At the r2SCAN+U level, Ba2Cu3O4Cl2 (I4/mmm) shows an average partial charge on barium by Bader partitioning of 1.60 e, an average partial charge on copper by Bader partitioning of 1.12 e, an average partial charge on oxygen by Bader partitioning of -1.23 e and an average partial charge on chlorine by Bader partitioning of -0.82 e. According to r2SCAN, BaCoGe (C2/m) has a formation enthalpy of -0.36 eV per atom. According to r2SCAN+rVV10, the δ-ZnCl2(110)/monoclinic B4C(010) interface has a d_min (film–substrate) of 1.85 Å. At the HSE06 level, V3PO7 (11-20) (R3m) (8.0 Å film) shows a CBM depth below vacuum of 3.36 eV. According to r2SCAN+rVV10, Ga3AsTeSe2 (Cm) has an E_hull of 27 meV per atom, a cohesion energy of 3.39 eV per atom, a ρ of 5.31 g cm⁻³ and a spin-orbit-corrected formation energy per atom of -0.524 eV per atom. At the r2SCAN+U level, FeScO3 (Pnma) shows a mean atomic volume of 10.3 A^3/atom. According to r2SCAN, Sc2CrFeSi2C (Cm) has a mean atomic volume of 14.2 A^3/atom. At the r2SCAN level, the (311) surface of Mg2Pd2Ga (C2/c) shows a surface energy per unit area of 1.14 J m⁻². At the LDA level, LaAu4In (F-43m) shows a calculated E_gap of 0.00 eV. According to r2SCAN+rVV10, Y8Bi3SbTe4 (R-3m) has an interband part of Im ε(ω) at a photon energy of 3 eV of 9.3 and an interband part of Im ε(ω) at a photon energy of 5 eV of 9.8. According to r2SCAN, HfZr5Rh6 (C2/m) has an interband ε2 averaged over 800–2500 nm of 34. At the r2SCAN+rVV10 level, RePd3 (C2/m) shows a mean atomic volume of 14.6 A^3/atom. At the MACE-MPA-0 (machine-learned potential) level, Fe7Al2 (P-3m1) (+1.2% biaxial strain in the (0001) plane) shows a softest optical mode frequency at q = 0 (negative if unstable) of 120.0 cm-1. According to HSE06, the point defect V(P) in InAlP2 (I-42d) has a transition level ε(+3/+1) measured from the VBM of 0.27 eV, a transition level ε(+3/+1) measured down from the CBM of 2.09 eV, a transition level ε(+1/−1) measured from the VBM of 1.57 eV and a transition level ε(+1/−1) measured down from the CBM of 0.79 eV. According to r2SCAN, Li2LaNpO6 (R-3) has an average Bader volume of Li of 3.1 Å³, an average Bader volume of La of 19.8 Å³, an average Bader volume of Np of 13.1 Å³ and an average Bader volume of O of 16.1 Å³. At the r2SCAN+rVV10 level, Pb2TeSe (R-3m) shows a formation enthalpy of -0.57 eV per atom.